At the r2SCAN level, C15 Laves phase TaV2 (at 6 GPa) (remark: doubtful) shows a resistivity ρ at 300 K of 102.4 μΩ-cm.